First-principles data

HLE16 gives Na3TeF in Pm-3m (under 4 GPa) a ⟨ε∞⟩ of 3.262, a n_avg (long-wavelength limit, mean over directions) of 1.806 and an optical anisotropy Δn (ne − no) of 0.000.
r2SCAN meta-GGA gives Hg3Te2I2 in I213 a ⟨ε∞⟩ of 6.788, a n_avg (long-wavelength limit, mean over directions) of 2.606 and an optical anisotropy Δn (ne − no) of 0.000.
DFT (PBEsol) gives LuSeF in P-6m2 a ⟨ε∞⟩ of 6.874, a n_avg (long-wavelength limit, mean over directions) of 2.622 and an optical anisotropy Δn (ne − no) of 0.031.
DFT (PBEsol) predicts that Y2GaInN4 in R3m (ε_[11-20] = +2.4%, uniaxial) (remark: doubtful) has a ⟨ε∞⟩ of 7.827 and a n_avg (long-wavelength limit, mean over directions) of 2.798.
r2SCAN meta-GGA gives InAlN2 in P-4m2 a ⟨ε∞⟩ of 5.668 and a n_avg (long-wavelength limit, mean over directions) of 2.381.
DFT (PBEsol) predicts that HfMg2O4 in C2/m has a ⟨ε∞⟩ of 3.449 and a n_avg (long-wavelength limit, mean over directions) of 1.857.
r2SCAN+D3(BJ) predicts that Rb3CsHFBr2 in Pm has a ⟨ε∞⟩ of 2.468 and a n_avg (long-wavelength limit, mean over directions) of 1.571.
DFT (PBEsol) gives Lu2O3 in Pnma a ⟨ε∞⟩ of 5.000 and a n_avg (long-wavelength limit, mean over directions) of 2.236. When Lu2O3 (C, Ia-3) is measured, the refractive index is 1.927 (at 589 nm). When Lu2O3 (Ia-3) is measured, the electronic permittivity is 4.
r2SCAN meta-GGA predicts that HgP2 in Pna21 has a ⟨ε∞⟩ of 11.65 and a n_avg (long-wavelength limit, mean over directions) of 3.414.
DFT (PBEsol) predicts that Rb2CsP in Fm-3m (remark: doubtful) has a ⟨ε∞⟩ of 7.505 and a n_avg (long-wavelength limit, mean over directions) of 2.740.
DFT (PBEsol) gives YAcNa2S4 in P2/m a ⟨ε∞⟩ of 5.226 and a n_avg (long-wavelength limit, mean over directions) of 2.286.
r2SCAN+D3(BJ) predicts that ZrAl4SiO10 in Amm2 has a ⟨ε∞⟩ of 3.216 and a n_avg (long-wavelength limit, mean over directions) of 1.793.